Formula, Symmetry, experimental value, Method, Remark, Enthalpy of formation [eV/atom]
Ca2Li3, P-3m1, -, MS1, -, 0.08
rhombohedral Na3CuCl6, No. 166, -, r2SCAN+rVV10, -, -1.47
tetragonal Sc2P, No. 129, -, DFT (r2SCAN), -, -1.15
monoclinic CePuO5, No. 15, -, r2SCAN+U, -, -2.98
CsSeS3, P1, -, r2SCAN+rVV10, -, -0.52
hexagonal Sb3Se4, No. 176, -, DFT (r2SCAN), -, -0.07
tetragonal ordered Ca2Sb0.5As0.5, No. 123, -, PET-OMat-S (machine-learned potential), -, -0.84
rhombohedral La3Pd8Zn, No. 160, -, DFT (r2SCAN), -, -0.75
orthorhombic MnCoAs, No. 62, -, DFT (r2SCAN), -, -0.29
monoclinic manganese(III) phosphate, No. 15, -, r2SCAN+U, -, -2.34
cubic PtRuAl2, No. 225, -, RPA@r2SCAN, -, -0.92
rhombohedral RbLi2ScBr6, No. 148, -, r2SCAN+rVV10, -, -1.88
monoclinic FePdSb4, No. 10, -, r2SCAN+rVV10, -, -0.16
orthorhombic SrThS3, No. 62, -, r2SCAN+rVV10, -, -2.38
tetragonal CuGeP2, No. 122, -, PET-MAD-S 1.6 (machine-learned potential), -, -0.07
Ti2PdAu3, P4mm, -, DFT (PBEsol), -, -0.57
Rb3Au3Cl8, C2/c, -, r2SCAN+rVV10, -, -1.29
monoclinic LaAu2GaO4, No. 12, -, SevenNet-l3i5 (machine-learned potential), -, -1.56
Sr2AmRuO6, P21/c, -, DFT (r2SCAN), -, -2.57
rhombohedral B7P3As2Sb2, No. 160, -, hybrid DFT (HSE06), doubtful: it includes the strain energy of another functional's geometry, -0.04
orthorhombic TlRh2O4, No. 59, -, DFT (r2SCAN), -, -0.90
hexagonal Sc3IrGa3Sn2, No. 189, -, DFT (r2SCAN), -, -0.70
rhombohedral LiAgSr2Br6, No. 146, -, r2SCAN+rVV10, -, -1.84
tetragonal BaNd2CuO5, No. 127, -, revPBE, -, -2.40
tetragonal Ag2CdGeS4, No. 121, -, PET-MAD-S 1.6+D3(BJ) (machine-learned potential), -, -0.49
SmMo6Se8, R-3, -, DFT (r2SCAN), -, -0.85
Sc4C3, I-43d, -, r2SCAN+rVV10, -, -0.67
LaYCo2, Amm2, -, DFT (r2SCAN), -, -0.02
triclinic K2Zr7Cl18, No. 2, -, r2SCAN+rVV10, -, -2.10
PuS, R-3m, "PuS (Fm-3m): formation enthalpy = -105 kcal/mol, or -2.2766 eV/atom (298 K)", DFT (r2SCAN), -, -2.18
rhombohedral Sr2FeAuO6, No. 148, -, DFT (r2SCAN), not the ground state; doubtful, -1.77
Na3POS3, Cmc21, -, DFT (r2SCAN), -, -1.41